Simulation summary

r2SCAN+rVV10 gives LaMg3Bi3 (P63/m) a nearest neighbours (Mg–Bi) of 2.85 Å and a nearest neighbours (La–Bi) of 3.44 Å.
r2SCAN+U gives alpha-Co2SiO4 a nearest neighbours (Si–O) of 1.62 Å and a nearest neighbours (Co–O) of 2.05 Å.
r2SCAN+U gives monoclinic LaMgCrSnO6 (Pc, #7) a nearest neighbours (Cr–O) of 1.96 Å, a nearest neighbours (Sn–O) of 2.03 Å, a nearest neighbours (Mg–O) of 2.16 Å and a nearest neighbours (La–O) of 2.33 Å.
r2SCAN+rVV10 gives rhombohedral Sn4Bi3 (R-3m, #166) a nearest neighbours (Sn–Bi) of 3.08 Å.
r²SCAN gives rhombohedral EuOF a nearest neighbours (Eu–O) of 2.31 Å and a nearest neighbours (Eu–F) of 2.47 Å.
r²SCAN gives orthorhombic SrPdSn (Pnma, #62) a nearest neighbours (Pd–Sn) of 2.79 Å and a nearest neighbours (Sr–Pd) of 3.17 Å.
r²SCAN predicts that tetragonal NbV4Mn5 (P4/mmm, #123) has a nearest neighbours (V–Mn) of 2.54 Å and a nearest neighbours (Nb–Mn) of 2.83 Å.
r²SCAN gives tetragonal VRu5Ga4 (P4/mmm, #123) a nearest neighbours (Ru–Ga) of 2.56 Å and a nearest neighbours (V–Ru) of 2.56 Å.
r2SCAN+U predicts that monoclinic Rb3NpGe2O8 (C2/m, #12) has a nearest neighbours (Ge–O) of 1.70 Å, a nearest neighbours (Np–O) of 2.09 Å and a nearest neighbours (Rb–O) of 2.73 Å.
r²SCAN predicts that cubic Cr6AlP (Pm-3, #200) has a nearest neighbours (Cr–Cr) of 2.22 Å, a nearest neighbours (Cr–P) of 2.53 Å and a nearest neighbours (Cr–Al) of 2.56 Å.
r2SCAN+rVV10 predicts that TlHgIrCl6 (P312) has a nearest neighbours (Ir–Cl) of 2.34 Å, a nearest neighbours (Hg–Cl) of 2.69 Å and a nearest neighbours (Tl–Cl) of 3.12 Å.
r²SCAN gives rhombohedral Nb2Fe3Zn (R-3m, #166) a nearest neighbours (Fe–Fe) of 2.43 Å, a nearest neighbours (Fe–Zn) of 2.47 Å and a nearest neighbours (Nb–Zn) of 2.85 Å.